Simulation summary

| formula | symmetry | method | result |
|---|---|---|---|
| V$_3$Li$_2$SbO$_8$ | R$\bar{3}$m | DFT-HSE06 | max abs(m) in V atomic spheres 1.53 Bohr magnetons |
| CuCa$_2$F$_6$ | P4$_2$/mnm | DFT-HSE06 | max abs(m) in Cu atomic spheres 0.85 Bohr magnetons |
| Na3Sc2RuO6 | C2/m | DFT-HSE06 | max abs(m) in Ru atomic spheres 0.68 Bohr magnetons |
| IrRb$_2$BrCl$_5$ | I4mm | DFT-HSE06 | max abs(m) in Ir atomic spheres 0.61 Bohr magnetons |
| GaFeMnO$_4$ | Imma | DFT-HSE06 | max abs(m) in Fe atomic spheres 4.04 Bohr magnetons; max abs(m) in Mn atomic spheres 4.01 Bohr magnetons; max abs(m) in O atomic spheres 0.15 Bohr magnetons |
| MnV$_3$Sb$_2$P$_6$O$_{24}$ | P1 | DFT-HSE06 | max abs(m) in Mn atomic spheres 4.12 Bohr magnetons; max abs(m) in V atomic spheres 1.55 Bohr magnetons |
| MnK$_4$F$_6$ | R$\bar{3}$c | DFT-HSE06 | max abs(m) in Mn atomic spheres 4.27 Bohr magnetons |
| CrK$_2$CsO$_4$ | I$\bar{4}$2m | DFT-HSE06 | max abs(m) in Cr atomic spheres 0.78 Bohr magnetons |
| SrCuV2O7 | Pnma | DFT-HSE06 | max abs(m) in Cu atomic spheres 0.76 Bohr magnetons |
| C$_8$H$_8$Cu$_3$Na$_2$O$_{16}$ | P$\bar{1}$ | DFT-HSE06 | max abs(m) in Cu atomic spheres 0.77 Bohr magnetons |
| Mn$_2$SiP$_4$O$_{14}$ | C2/c | DFT-HSE06 | max abs(m) in Mn atomic spheres 4.22 Bohr magnetons |
| RbMnScF6 | P312 | DFT-HSE06 | max abs(m) in Mn atomic spheres 4.29 Bohr magnetons |
| MgMnF4 | Cm | DFT-HSE06 | max abs(m) in Mn atomic spheres 4.21 Bohr magnetons |
| Na$_6$AsF$_{12}$ | P$\bar{1}$ | DFT-HSE06 | max abs(m) in F atomic spheres 0.48 Bohr magnetons |
| RhCs$_2$F$_6$ | I4/mmm | DFT-HSE06 | max abs(m) in Rh atomic spheres 0.62 Bohr magnetons |
| FeSrSbO$_5$ | C2/c | DFT-HSE06 | max abs(m) in Fe atomic spheres 3.83 Bohr magnetons; max abs(m) in O atomic spheres 0.14 Bohr magnetons |
| CrTlNa$_2$F$_8$ | Cmmm | DFT-HSE06 | max abs(m) in Cr atomic spheres 2.40 Bohr magnetons |
| CsMoS$_2$O$_8$ | P$\bar{3}$ | DFT-HSE06 | max abs(m) in Mo atomic spheres 1.79 Bohr magnetons |
| Cl4 K1 Tl1 V1 | I4mm | DFT-HSE06 | max abs(m) in V atomic spheres 2.47 Bohr magnetons |
| BaV2F8 | C2/m | DFT-HSE06 | max abs(m) in V atomic spheres 1.51 Bohr magnetons |
| VSrCsI$_6$ | C2 | DFT-HSE06 | max abs(m) in V atomic spheres 1.99 Bohr magnetons |
| UNaGeO$_5$ | C2/c | DFT-HSE06 | max abs(m) in U atomic spheres 0.88 Bohr magnetons |
| FrKMnCl4 | P21/m | DFT-HSE06 | max abs(m) in Mn atomic spheres 4.28 Bohr magnetons |
| V$_2$Ba$_2$KF$_{11}$ | C2/m | DFT-HSE06 | max abs(m) in V atomic spheres 1.52 Bohr magnetons |
| CsAgBiCl6 | C2 | DFT-HSE06 | max abs(m) in Ag atomic spheres 0.43 Bohr magnetons; max abs(m) in Cl atomic spheres 0.13 Bohr magnetons |
| Ru$_2$NiSr$_3$O$_9$ | P$\bar{3}$m1 | DFT-HSE06 | max abs(m) in Ni atomic spheres 1.73 Bohr magnetons; max abs(m) in Ru atomic spheres 1.57 Bohr magnetons; max abs(m) in O atomic spheres 0.18 Bohr magnetons |